According to r2SCAN, Rb3PO4 (space group I-42m) has a volume of the conventional unit cell of 316.5 Å³ and a number of atoms in the cell of 16.